Calculated properties

Sc4RuCo (P4/mmm), +1.5% biaxial strain in the (001) plane, other dimensions held; GGA-PBEsol; density of states within about 0.2 eV of the Fermi energy 0.717 states/eV per atom; spin polarization near EF -0.63 %; largest local spin magnetic moment μ_spin 0.723 Bohr magnetons; E_strained − E_unstrained 5.726 meV atom⁻¹; average in-plane stress (σxx + σyy)/2 (tensile > 0) 3.350 GPa